BaZnF6 (space group R-3m)
functional: r2SCAN+SOC
μ_orb of Zn (spins ∥ c): 0.022 Bohr magnetons
local orbital moment on Zn for spin quantisation along the a axis: 0.025 Bohr magnetons

VIrPt2 (space group Ama2)
functional: r2SCAN+SOC
local orbital moment on V for spin quantisation along the a axis: 0.018 Bohr magnetons
μ_orb of V (spins ∥ c): 0.032 Bohr magnetons

Hf3Fe4Ge4 (space group Immm)
functional: r2SCAN+SOC
Fe orbital moment for magnetization along the b axis: 0.092 Bohr magnetons
local orbital moment on Fe for spin quantisation along the a axis: 0.081 Bohr magnetons

MgZr3Co2 (space group P4/mmm)
functional: r2SCAN+SOC
μ_orb of Co (spins ∥ c): 0.051 Bohr magnetons
local orbital moment on Co for spin quantisation along the a axis: 0.052 Bohr magnetons